Computed values

SnPuCsI$_6$ in P312, no. 149
functional: r2SCAN+rVV10
unsigned on-site spin magnetic moment (Pu, w/ SOC): 4.76 μB
total spin magnetization with SOC: 4.87 μB per formula unit

Y$_6$SbO$_{12}$ in R-3, no. 148
functional: r²SCAN
site magnetic moment (max.): 0.16 μB
volume magnetization μ$_{0M}$: 0.05 T
magnitude of the spin polarization at the Fermi level: 100 %
E(lowest non-FM order) − E(FM): 14 meV per magnetic atom

TcAgCsCl$_6$ in P-31c, no. 163
functional: r2SCAN+rVV10 shifted to the HSE06 gap
theoretical E$_{onset}$ − E$_g$: 0.00 eV
threshold energy for direct absorption of 10 per micrometer: 2.73 eV
direct absorption coefficient at 589 nm: 0.00 per μm
maximum theoretical PV efficiency for a 0.5-micrometer-thick absorber (direct absorption only): 7.6 %

Cu$_2$AgTlF$_8$ in I422, no. 97
functional: r2SCAN shifted to the HSE06 gap
theoretical E$_{onset}$ − E$_g$: 0.28 eV
threshold energy for direct absorption of 10 per micrometer: 2.67 eV
direct absorption coefficient at 589 nm: 0.00 per μm
maximum theoretical PV efficiency for a 0.5-micrometer-thick absorber (direct absorption only): 9.0 %

V$_5$TaC$_6$ in C2/m, no. 12, (010) surface plane, 13.3 Å film
functional: WC
electron work function: 4.3 eV

calcium hexafluoroplatinate (CaPtF$_6$) in R-3, no. 148, electrons in the conduction band
functional: r2SCAN+SOC
remark: The electrons are so heavy that they may hop rather than move in bands, which the calculation assumes
S at carrier concentration 1e+18 cm⁻³ and T = 600 K: -864 uV/K
S at carrier concentration 1e+19 cm⁻³ and T = 600 K: -665 uV/K
S at carrier concentration 1e+20 cm⁻³ and T = 600 K: -467 uV/K
S at carrier concentration 1e+21 cm⁻³ and T = 600 K: -268 uV/K

ZnDy$_2$S$_4$ in Pnma, no. 62, Ni on the Zn site (NiZn)
functional: r2SCAN with HSE06 band edges
no-phonon line energy for hole trapping by the defect in charge state -1: 2.05 eV
E$_{rel}$ (h⁺ capture at q = -1): 0.53 eV
⟨ħω⟩ (h⁺ capture, initial q = -1): 25 meV
lower limit of the Huang-Rhys parameter for hole capture at q = -1: 21.7
classical NMP hole-capture barrier (initial charge state -1): 1.08 eV
E$_{em}$ (radiative h⁺ capture, initial charge -1): 1.52 eV

VIrNiS$_4$ in Imma, no. 74, Mössbauer hyperfine parameters of 193Ir
functional: r²SCAN
Ir isomer shift δ (vs. Ir metal): -0.72 mm/s